r2SCAN meta-GGA gives thorium tungstate (space group P422, No. 89) a unit cell volume (11 atoms) of 158.1 Å³.
DFT (PBE) predicts that alpha-iron has a unit cell volume of 22.91 Å³ and a number of atoms in the cell of 2.
PET-OMat-S+D3(BJ) (machine-learned potential) gives C₆H₁₅N₃O₇ (space group P2₁, No. 4) a unit cell volume of 535.6 Å³ and a number of atoms in the cell of 62.
r2SCAN meta-GGA predicts that Al₂Co₄GeSi₃ (space group Cm, No. 8) has a unit cell volume of 246.0 Å³ and a number of formula units Z of 2.
r2SCAN meta-GGA predicts that La₂Rh₄Sb₃Y (space group P4̄m2, No. 115) has a unit cell volume (Z = 1) of 223.5 Å³.
DFT (PBEsol) gives calcium orthostannate (space group Pbam, No. 55) a unit cell volume of 180.8 Å³ and a number of formula units Z of 2.
MACE-MPA-0 (machine-learned potential) predicts that AuLaSb₂ (space group P4/nmm, No. 129) has a unit cell volume of 213.3 Å³ and a number of formula units Z of 2.
r²SCAN+rVV10 predicts that Ba₂BiInS₅ (space group Cmc2₁, No. 36) has a unit cell volume (36 atoms) of 978.5 Å³ and a volume per atom of 27.18 Å³.
r2SCAN meta-GGA predicts that AlLa₃O₉Sc₂ (space group P1̄, No. 2) has a unit cell volume of 374.4 Å³ and a number of atoms in the cell of 30.
PET-OMAD-S+D3(BJ) (machine-learned potential) gives γ-GaSe (space group R3m) a unit cell volume (hexagonal axes) of 274.3 Å³ and a number of formula units Z of 6.
SevenNet-l3i5 (machine-learned potential) predicts that Be₄Se₅Zn (space group I4̄m2, No. 119) has a unit cell volume (20 atoms) of 372.5 Å³.
SCAN gives KBiS2 (space group P-3m1) a unit cell volume (4 atoms) of 109.2 Å³ and a volume per atom of 27.29 Å³.
SevenNet-0 (machine-learned potential) gives Al₂GaInO₆ (space group Cm, No. 8) a unit cell volume (20 atoms) of 226.2 Å³ and a volume per atom of 11.31 Å³.
DFT (PBEsol) gives Ba2Pd (space group Pnma) a unit cell volume (12 atoms) of 420.6 Å³.
SevenNet-l3i5 (machine-learned potential) gives LuO₃V (space group Pm3̄m, No. 221) a unit cell volume of 57.43 Å³ and a number of formula units Z of 1.
r2SCAN meta-GGA predicts that V2ReO6 (space group P42/mnm) has a unit cell volume of 185.8 Å³, a number of atoms in the cell of 18 and a volume per atom of 10.32 Å³.
r2SCAN meta-GGA gives Al₃VZr₂ (space group R3̄m, No. 166) a unit cell volume (hexagonal axes, 18 atoms) of 322.0 Å³.
r2SCAN meta-GGA predicts that Ca₂IrO₆Y (space group P2₁/c, No. 14) has a unit cell volume (20 atoms) of 255.6 Å³.
DFT (PBEsol) gives Br₂ILa (space group Cmcm, No. 63) a unit cell volume (Z = 4) of 520.7 Å³.
r²SCAN+rVV10 gives MnVTe3 (space group P21/m) a unit cell volume of 253.5 Å³, a number of formula units Z of 2 and a volume per atom of 25.35 Å³.
DFT (PBEsol) gives Ge₂Sc₂Se₅ (space group Cm, No. 8) a unit cell volume of 410.8 Å³ and a number of atoms in the cell of 18.
DFT (PBEsol) gives Ba₂Cu₂O₂Se₂Zn (space group I4/mmm, No. 139) a unit cell volume of 320.2 Å³ and a number of formula units Z of 2.
WC predicts that Ag₂Al₂Sr (space group I4/mmm, No. 139) has a unit cell volume (10 atoms) of 219.8 Å³.
HSE06 hybrid DFT predicts that WZn₂Zr₅ (space group I4/mmm, No. 139) has a unit cell volume of 316.1 Å³ and a number of formula units Z of 2.
DFT (PBE) gives hcp lutetium a unit cell volume (2 atoms) of 58.29 Å³ and a volume per atom of 29.15 Å³.
r2SCAN meta-GGA predicts that B₂NbO₈Ta (space group I4̄m2, No. 119) has a unit cell volume of 212.6 Å³ and a number of formula units Z of 2.
r2SCAN meta-GGA predicts that NiScSi (space group Pnma, No. 62) has a unit cell volume of 176.6 Å³ and a number of formula units Z of 4.
r2SCAN meta-GGA gives AgGeSc (space group P6̄2m, No. 189) a unit cell volume of 165.4 Å³, a number of formula units Z of 3 and a volume per atom of 18.38 Å³.
r2SCAN meta-GGA predicts that Ca₂Pd₂Sn (space group Immm, No. 71) has a unit cell volume of 228.6 Å³ and a number of atoms in the cell of 10.
r²SCAN+rVV10 gives C₈Fr₃ (space group R3̄m, No. 166) a unit cell volume (hexagonal axes, 33 atoms) of 998.2 Å³.
r²SCAN+rVV10 gives AlBiSe₃ (space group Ama2, No. 40) a unit cell volume (Z = 4) of 583.6 Å³ and a volume per atom of 29.18 Å³.
optB88-vdW gives L12 Ir₃Nb a unit cell volume of 60.49 Å³ and a number of formula units Z of 1.